Compound; Space group; Functional; Result
Ni7Cu6AlGe2 (nickel copper aluminum germanide); Pmmm, No. 47; r2SCAN; "unit cell volume 181.0 Å³; number of atoms in the cell 16"
SrNi4As2 (strontium nickel arsenide); R-3m, No. 166; r2SCAN; "volume of the conventional unit cell (hexagonal axes) 325.5 Å³; number of formula units Z 3; volume per atom 15.50 Å³"
InGa2AlAs4; Amm2; MACE-MPA-0 (machine-learned potential); "unit cell volume 401.6 Å³; number of formula units Z 2"
Mn3Cu3CdAl5 intermetallic; P4mm, No. 99; PBEsol; "cell volume V 158.8 Å³; number of atoms in the cell 12; volume per atom 13.23 Å³"
Pb3ZrTiSnO9; Pm, No. 6; LDA; volume of the conventional unit cell (Z = 1) 197.2 Å³
WMoS3Te; P3m1, No. 156; HSE06+D3(BJ); "unit cell volume 108.3 Å³; number of formula units Z 1; volume per atom 18.06 Å³"
PbGeSi10; Cm, No. 8; PBEsol; "volume of the unit cell (Z = 2) 515.8 Å³; volume per atom 21.49 Å³"
LiZn2ScSe4 (lithium zinc scandium selenide); I-42m, No. 121; PBEsol; volume of the unit cell (16 atoms) 380.8 Å³
TiTaNbRh intermetallic; P4mm, No. 99; r2SCAN; "cell volume V 65.86 Å³; number of atoms in the cell 4"
Nb3Mo3CN5; P3m1, No. 156; PBE; "conventional cell volume 129.4 Å³; number of atoms in the cell 12"
Li4As2Se3; P2/c, No. 13; r2SCAN; "volume of the unit cell 391.5 Å³; number of formula units Z 2"
Sc5Ge3 (scandium germanide); P63/mcm, No. 193; r2SCAN; "unit cell volume 321.9 Å³; number of formula units Z 2; volume per atom 20.12 Å³"
Be4IrAl intermetallic; F-43m, No. 216; PET-OMAD-S (machine-learned potential); "cell volume 226.4 Å³; number of formula units Z 4"
In2Ga3P5 (indium gallium phosphide); R3m, No. 160; r2SCAN; "volume of the unit cell (hexagonal axes) 672.2 Å³; number of formula units Z 3"
TaNbPd10 intermetallic; C2/m, No. 12; PET-OMat-S (machine-learned potential); "unit cell volume 373.3 Å³; number of formula units Z 2; volume per atom 15.55 Å³"
anatase TiO2; I41/amd, No. 141; PBEsol; unit-cell volume (12 atoms) 136.5 Å³